When Lu$_{2}$IrNi$_{3}$ in R$\bar{3}$m is calculated with PET-OMat-S (machine-learned potential), the volume of the conventional unit cell (hexagonal axes, Z = 3) is 276.2 Å³ and the volume per atom is 15.35 Å³.
We ran BLYP on In$_{2}$S (indium(I) sulfide) in R$\bar{3}$m (remark: doubtful: it relaxed to a cell whose proportions differ from the given one's by over 8%) and found that its volume of the conventional unit cell (hexagonal axes, Z = 6) is 635.1 Å³.
We ran r2SCAN+rVV10 on Sr$_{2}$Y$_{4}$As$_{3}$ in P$\bar{3}$m1 and found that its volume of the conventional unit cell is 291.4 Å³ and its number of formula units Z is 1.
When AgMn4O8 in Cm is calculated with r²SCAN, the cell volume (26 atoms) is 272.2 Å³.
We ran GGA-PBEsol on In2Ga2AlSb5 in C222 (remark: doubtful: it relaxed to a cell whose proportions differ from the given one's by over 8%) and found that its unit cell volume is 1244 Å³ and its number of formula units Z is 4.
We ran LDA on CaCu5-type LaCu$_{5}$ and found that its unit-cell volume (Z = 1) is 87.52 Å³.
We ran GGA-PBEsol on Mo$_{5}$As$_{4}$ in I4/m and found that its cell volume (Z = 2) is 297.4 Å³ and its volume per atom is 16.52 Å³.
When zinc-blende SiGe in F$\bar{4}$3m is calculated with MS2, the unit cell volume is 171.2 Å³ and the number of formula units Z is 4.
When CdI2-type TiCl2 in P-3m1 is calculated with r²SCAN, the cell volume (Z = 1) is 69.39 Å³ and the volume per atom is 23.13 Å³.
We ran r2SCAN+rVV10 on epsilon-titanium hydride in I4/mmm and found that its volume of the conventional unit cell is 42.47 Å³ and its number of formula units Z is 2.
When ordered ZnS$_{0.6}$Se$_{0.2}$Te$_{0.2}$ in Imm2 is calculated with Stillinger-Weber (force field), the unit cell volume is 445.2 Å³ and the number of atoms in the cell is 20.
When CaSn$_{3}$GeO$_{9}$ in C2 is calculated with MACE-MPA-0 (machine-learned potential), the unit cell volume is 413.2 Å³ and the number of atoms in the cell is 28.